With B3LYP, we obtain for LiBaB9O15 [R-3c] a cell volume V (hexagonal axes, 156 atoms) of 1844 Å³.